First-principles data

When RuPdSbTe₃ (space group No. 29) is calculated with r²SCAN+rVV10, the total magnetic moment per formula unit is 0.00 μB.
When CrB-type scandium monosilicide (space group No. 63) is calculated with PBEsol, the magnetic moment is 0.00 μB per formula unit.
We ran r²SCAN+U on Rb2PuO2Cl4 (space group C2/m) and found that its magnetic moment is 2.00 μB/formula unit.
We ran r²SCAN+rVV10 on In(OH)3 (space group R3c) and found that its total spin moment per formula unit is 0.00 μB.
We ran r²SCAN+rVV10 on BiPt₂NaFr₃Sb₃ (space group No. 6) and found that its total magnetic moment is 0.00 μB per formula unit.
We ran optB88-vdW on Co₂YMg₂ (space group No. 139) and found that its net magnetic moment is 0.23 μB per formula unit.
We ran r²SCAN+rVV10 on Sn₂Al₂BeN₄ (space group No. 31) and found that its magnetic moment is 0.00 μB per formula unit.
We ran r²SCAN+D4 on ThCO (space group C2/m) and found that its magnetic moment is 0.00 μB/formula unit.